Calculated properties

SrO₂ (space group C2/c, No. 15) was studied in Boltzmann transport with scattering in proportion to the density of states (r2SCAN's bands fitted to HSE06's, with spin-orbit coupling), where its thermopower at 600 K for electron doping of 10²¹ cm⁻³ in the DOS scattering model equals -121 μV K⁻¹ and its p-type Seebeck coefficient S (p = 10²¹ cm⁻³, T = 600 K, τ⁻¹ ∝ DOS) equals 202 μV K⁻¹.
BiBaO₂I (space group Cmcm, No. 63) was studied in r2SCAN, where its barium electric field gradient (Vzz) equals -4.59 ×10²¹ V/m², its (Vxx − Vyy)/Vzz at the Ba site equals 0.99, its Ba quadrupolar coupling constant CQ (absolute value) equals 26.2 MHz, its highest ν_NQR(Ba) equals 15.1 MHz, its bismuth electric field gradient (Vzz) equals -31.5 ×10²¹ V/m² and its (Vxx − Vyy)/Vzz at the Bi site equals 0.49.
WAl₆O₁₂ (space group R3̄, No. 148) was studied in HSE06, where its theoretical smallest valence-to-conduction band separation at the same k-point equals 4.56 eV, its crystal density equals 5.31 g/cm³ and its decomposition energy (negative if stable) equals 46 meV atom⁻¹.
Within r2SCAN+rVV10 with HSE06 band edges, a Br_S center in SrS₃ (space group Aea2, No. 41) (crystallographic site 8b, atomic coordinates (0.14, 0.17, 0.64)) (remark: further charges may be stable) is found to have a ZPL position for electron capture by a center of charge 0 of 1.70 eV, a Franck–Condon shift for electron capture at charge 0 of 0.52 eV, an average phonon energy for electron capture in charge state 0 of 27 meV, a lower limit of the Huang-Rhys parameter for electron capture at q = 0 of 19.2, a classical ΔEb for nonradiative electron capture at charge 0 of 0.68 eV and a peak emission energy Eem for electron capture at charge 0 (if radiative) of 1.19 eV.